HSE06 run on In6 Mo1 O12 (space group R-3), Mo-site vacancy (VMo) finished: ε(4+/3+) − Ev = 1.11 eV, Ec − ε(4+/3+) = 2.56 eV, ε(−/2−) − Ev = 2.08 eV, Ec − ε(−/2−) = 1.59 eV, ε(2−/6−) − Ev = 2.32 eV, Ec − ε(2−/6−) = 1.35 eV
r2SCAN run on Sr3Zn7Ga4 (space group C2/m) finished: Sr 4d PDOS at EF (states/eV/Sr atom) = 0.49, Zn 3d PDOS at EF (states/eV/Zn atom) = 0.009, Ga 4s PDOS at EF (states/eV/Ga atom) = 0.034, Ga 4p PDOS at EF (states/eV/Ga atom) = 0.48
r2SCAN run on half-Heusler HfIrAs finished: bulk modulus B0 = 175 GPa
r2SCAN run on Cu1 Fe1 Ta4 (space group P4/mcc) finished: calculated VBM–CBM gap = 0.00 eV